According to r2SCAN+rVV10, KMo3Te3 (P63/m, #176) has a cell volume per atom of 26.4 A^3/atom.